Calculated properties

crystal & space group & method & result \\
\hline
Cu3Ta7O19 & P6_3/m, No. 176 & r2SCAN & conventional cell volume (Z = 2) 679.2 Å³ \\
PdTl & P6_3/mmc, No. 194 & r2SCAN & conventional cell volume (4 atoms) 79.36 Å³ \\
InAlTe3 & Cmc2_1, No. 36 & PBEsol+D3(BJ) & conventional cell volume (Z = 4) 607.9 Å³ \\
ordered Hf0.75Zr0.25O2 & P-1, No. 2 & r2SCAN & conventional cell volume (24 atoms) 278.4 Å³; volume per atom 11.60 Å³ \\
rock-salt CsCl & Fm-3m & revPBE+D3 & conventional cell volume 366.7 Å³; number of formula units Z 4 \\
paramontroseite VO2 & Pnma, No. 62 & r2SCAN & conventional cell volume 126.6 Å³; number of formula units Z 4 \\
Nd2Fe15Si2 & R-3m & PBE & conventional cell volume (hexagonal axes) 771.2 Å³; number of atoms in the cell 57 \\
TiTaNbCo9 & P4mm, No. 99 & PBE & conventional cell volume 141.5 Å³; number of formula units Z 1 \\
WSeTe & Pmmn & r2SCAN+rVV10 & conventional cell volume (Z = 4) 280.6 Å³; volume per atom 23.38 Å³ \\
NaCaBi & P4/nmm & r2SCAN & conventional cell volume 184.9 Å³; number of atoms in the cell 6 \\
V2TcRu & Fm-3m & PBEsol & conventional cell volume 211.4 Å³; number of formula units Z 4 \\
VCo3S4 & P-43m, No. 215 & MACE-MPA-0 (machine-learned potential) & conventional cell volume 132.9 Å³; number of formula units Z 1 \\